Within r²SCAN+rVV10 with HSE06 band edges, La-site Zr in LaSbS2Br2 in P21/c, #14 (site 4e at 0.38 0.62 0.26) is found to have a (0/+1) CTL above the VBM of 2.13 eV, a (0/+1) CTL below the CBM of 0.86 eV, a (-1/0) CTL above the VBM of 2.53 eV and a (-1/0) CTL below the CBM of 0.46 eV.

Within HSE06, interstitial O in Ca2BiO2(AsO4) in Cmc21 (remark: further charges may be stable) is found to have a (0/+1) CTL above the VBM of 0.47 eV, a (0/+1) CTL below the CBM of 4.05 eV, a (-2/0) CTL above the VBM of 1.89 eV and a (-2/0) CTL below the CBM of 2.64 eV.

Within DD-RSH-CAM, a F interstitial in KSc2F7 in Cmmm, #65 is found to have a (0/+1) CTL above the VBM of 2.27 eV, a (0/+1) CTL below the CBM of 10.66 eV, a (-1/0) CTL above the VBM of 4.82 eV and a (-1/0) CTL below the CBM of 8.10 eV.

Cr on In's site in InAsS4 in I-4 was studied in r²SCAN+rVV10 with HSE06 band edges (remark: further charges may be stable), where its (+1/+2) CTL above the VBM equals 0.06 eV, its (+1/+2) CTL below the CBM equals 2.88 eV, its (0/+1) CTL above the VBM equals 0.93 eV, its (0/+1) CTL below the CBM equals 2.01 eV, its (-1/0) CTL above the VBM equals 1.91 eV and its (-1/0) CTL below the CBM equals 1.03 eV.

Cd-site Li in ordered Cd0.5Zn0.5S in Pna21, #33 was studied in HSE06 (remark: further charges may be stable), where its (-1/+1) CTL above the VBM equals 0.38 eV and its (-1/+1) CTL below the CBM equals 2.31 eV.

Within r²SCAN with HSE06 band edges, interstitial H in SrCuTeF in P4/nmm is found to have a (0/+1) CTL above the VBM of 0.62 eV, a (0/+1) CTL below the CBM of 1.92 eV, a (-1/0) CTL above the VBM of 0.88 eV and a (-1/0) CTL below the CBM of 1.67 eV.

The vanadium vacancy in wolframite-type InVO4 in P2/c, #13 was studied in r²SCAN with HSE06 band edges (remark: further charges may be stable), where its (+2/+3) CTL above the VBM equals 0.57 eV, its (+2/+3) CTL below the CBM equals 2.46 eV, its (+1/+2) CTL above the VBM equals 1.16 eV, its (+1/+2) CTL below the CBM equals 1.88 eV, its (0/+1) CTL above the VBM equals 1.16 eV and its (0/+1) CTL below the CBM equals 1.87 eV.

Within HSE06, the Ga vacancy in SrGa12O19 magnetoplumbite (site 2a at 0 0 0) (remark: By its imaginary polar vibration the perfect crystal would distort at 0 K, and these numbers are for the undistorted form) is found to have a (-3/-1) CTL above the VBM of 1.18 eV and a (-3/-1) CTL below the CBM of 2.81 eV.